Simulation summary

Compound, Space group, System, Method, Remark, Result
tetragonal C1 Cr1 Ga1 Mn2, P4/mmm, -, r2SCAN, -, hull distance 11 meV atom⁻¹; cohesion energy 4.21 eV atom⁻¹; total density of states (TDOS) at E_F 0.38 per eV per atom; Sommerfeld constant without mass enhancement 4.45 mJ/(mol K²); crystallographic density D_x 6.66 g/cm³
Ca2Rh2Zn, Immm, -, r2SCAN, -, hull distance 0.0 meV atom⁻¹; cohesion energy 3.79 eV atom⁻¹; total density of states (TDOS) at E_F 0.43 per eV per atom; Sommerfeld constant without mass enhancement 5.10 mJ/(mol K²); crystallographic density D_x 5.82 g/cm³
orthorhombic Ti3Sn, -, "(010) face, 5.2 Å film", PBEsol+DMFT, -, γ 31.664 mJ/(mol K²)
tetragonal Ag5 Br8 Li1, I-4, -, r2SCAN+rVV10, -, hull distance 22 meV atom⁻¹; cohesion energy 2.65 eV atom⁻¹; total density of states (TDOS) at E_F 0.60 per eV per atom; Sommerfeld constant without mass enhancement 19.9 mJ/(mol K²); crystallographic density D_x 5.63 g/cm³
amorphous Sn58Ge28In14 oxide, -, -, r2SCAN+rVV10, a learned potential made the glass, phonon entropy at room temperature 2.35 k_B per atom; zero-point energy per atom 71.0 meV atom⁻¹
AlB2-type YB2, P6/mmm, -, "r2SCAN, harmonic, at constant volume", -, C_V(298 K) from r2SCAN harmonic phonons 53.7 J/(mol K)
tetragonal Al2 Ru3 W1, P4/mmm, -1% biaxial strain in the (100) plane, PBEsol+DMFT, -, γ 7.554 mJ/(mol K²)
orthorhombic Mo1 O6 P1 Tl1, Fddd, -, r2SCAN, -, isochoric heat capacity C_V at T = 50 K 45.9 J/(mol K); isochoric heat capacity C_V at T = 100 K 81.0 J/(mol K); isochoric heat capacity C_V at T = 200 K 128.7 J/(mol K); isochoric heat capacity C_V at T = 298 K 157.5 J/(mol K); isochoric heat capacity C_V at T = 600 K 198.0 J/(mol K); isochoric heat capacity C_V at T = 1000 K 214.2 J/(mol K)
glassy W77Zr13B10, -, -, r2SCAN, a learned potential made the glass, total density of states (TDOS) at E_F 0.64 per eV per atom; γ_bare 1.8 ×10⁻⁴ k_B/K per atom
Sc2RuIn, P4/mmm, at 1.5 GPa, PBEsol+DMFT, -, γ 3.160 mJ/(mol K²)
tetragonal Co3 Ga2 Ti1, P4/mmm, -, r2SCAN, -, hull distance 98 meV atom⁻¹; cohesion energy 4.39 eV atom⁻¹; total density of states (TDOS) at E_F 0.29 per eV per atom; Sommerfeld constant without mass enhancement 4.08 mJ/(mol K²); crystallographic density D_x 8.24 g/cm³
tetragonal Mo5 Ta4 Zr1, P4/mmm, -, r2SCAN, -, hull distance 52 meV atom⁻¹; cohesion energy 6.69 eV atom⁻¹; total density of states (TDOS) at E_F 0.84 per eV per atom; Sommerfeld constant without mass enhancement 19.9 mJ/(mol K²); crystallographic density D_x 12.65 g/cm³; formation enthalpy with spin-orbit coupling -0.134 eV atom⁻¹